Simulation summary

compound & space group & method & theoretical energy difference ΔE (absorption onset minus band gap) [eV] & threshold energy for direct absorption of 10 per micrometer [eV] & direct contribution to the absorption coefficient at 589 nm [per μm] & theoretical maximum power conversion efficiency of a 0.5 μm thick solar cell from direct absorption [%] \\
\hline
HgFe$_{2}$S$_{2}$ & I4/mmm, no. 139 & r2SCAN+rVV10 shifted to the HSE06 gap & 0.26 & 2.48 & 2.4 & 23.4 \\
RbGdTeS & R3m & r2SCAN+rVV10 shifted to the HSE06 gap & 0.51 & 2.78 & 0.00 & 9.1 \\